Simulation summary

According to r2SCAN + spin-orbit coupling, VPd9In2 [P4/mmm] has a magnetic anisotropy constant of -0.15 MJ/m³ and a magnetic anisotropy energy of -0.17 meV per magnetic atom. At the SevenNet-0 (machine-learned potential) level, tetragonal IrNi [I4$_{1}$/amd] shows an energy of formation of 0.01 eV/atom. According to r2SCAN+rVV10, P63/mmc Ti3Al(20-21) on Pnnm CrB4(100) has a work of separation of 6.73 J/m², a shortest distance across of 2.23 Å and a contact potential of -0.273 eV. According to r2SCAN+rVV10, orthorhombic PHF$_{2}$ [P2$_{1}$2$_{1}$2$_{1}$] has a distance to the next valence band of 0.00 eV. According to r2SCAN+rVV10, TaC(100) on ZnO(10$\bar{1}$0) has a shortest distance across of 2.16 Å and an interface dipole of -0.786 eV. At the r2SCAN+rVV10 with HSE06 band edges level, a Se antisite on the Cd site ($\mathrm{Se_{Cd}}$) in monoclinic Cd$_{3}$Se$_{2}$S [Cc] (4a site at (0.0, 0.24, 0.51)) (remark: further charges may be stable) shows a transition level above valence band (+2/+1) of 0.17 eV, a transition level below conduction band (+2/+1) of 1.52 eV, a transition level above valence band (+1/0) of 0.59 eV and a transition level below conduction band (+1/0) of 1.10 eV. At the r2SCAN meta-GGA level, tetragonal CaCu$_{2}$O$_{2}$ [I4$_{1}$/amd] shows a shear modulus of 31 GPa and a Young's modulus of 83 GPa. According to DFT (PBEsol), rhombohedral ordered Ba$_{0.5}$Ca$_{0.5}$F [R$\bar{3}$m] (uniaxial [11$\bar{2}$0] strain of +0.8%) has a calculated band gap of 0.00 eV. At the r2SCAN meta-GGA level, tetragonal NiAuZn$_{6}$ [P4/mmm] shows an interband ε2 (3 eV) of 11 and an interband ε2 (5 eV) of 4.8. According to r2SCAN+U, a chemically disordered alloy of LuNi$_{0.5}$Cr$_{0.5}$O$_{3}$ [Pnma] has a mixing energy of 2.1 meV/atom, an interaction parameter of 0.042 eV per shared site, a net spin moment of 0.40 μB/atom, a density of 8.80 g/cm³ and a volume above Vegard's law of 0.4 %. At the r2SCAN + spin-orbit coupling level, cubic W$_{3}$Co$_{3}$C [Fd$\bar{3}$m] shows an orbital moments (spins along a, W) of -0.029 μB. At the r2SCAN meta-GGA level, monoclinic BiSbS$_{3}$ [C2/m] shows a density of 5.17 g/cm³, an energy above competing phases of 33 meV/atom and a cohesive energy of 3.07 eV/atom. According to r2SCAN meta-GGA, orthorhombic SrMnOS [Cmc2$_{1}$] has a switching barrier upper bound of 139 meV/atom, a polar well depth upper bound of 116 meV/atom, an ideal switching field upper bound of 44.0 MV/cm and a non-polar reference's energy above the crystal of 139 meV/atom. According to r2SCAN+D3(BJ), monoclinic C$_{3}$H$_{5}$AuClN [P2$_{1}$/m] (pressurized to 4 GPa) has a mean electron mass of 1.69 m_e. According to r2SCAN meta-GGA, hexagonal YIrIn [P$\bar{6}$2m] has a plasma frequency of 3.21 eV, a rms Fermi velocity of 3.82 ×10⁵ m/s, a resistivity times mean free path of 19.7 ×10⁻¹⁶ Ω m², a lowest plasma frequency of 2.60 eV, a highest plasma frequency of 4.16 eV and a resistivity times mean free path along best axis of 11.6 ×10⁻¹⁶ Ω m². According to HSE06 hybrid DFT, a beryllium–oxygen divacancy ($\mathrm{V_{Be}}$–$\mathrm{V_{O}}$) in wurtzite BeO [P6$_{3}$mc] (remark: v_Be–v_O(-4) is lower with its parts further apart; v_Be–v_O(-4) may not be converged) has a binding energy (positive if they attract) (v_Be(-2) + v_O(-2) → v_Be–v_O(-4)) of -1.72 eV.